DFT results

- Zr2SiN4 (Pbam): r²SCAN unit-cell volume 147.7 Å³, number of formula units Z 2
- Cu2CdPbTe4 (I-42m): PET-OMat-S (machine-learned potential) unit-cell volume (16 atoms) 510.1 Å³
- KPu(SO4)2 (P-1): r²SCAN unit-cell volume 315.8 Å³, number of formula units Z 2, volume per atom 13.16 Å³
- BaFeN3 (#63): GGA-PBEsol unit-cell volume (20 atoms) 331.2 Å³, volume per atom 16.56 Å³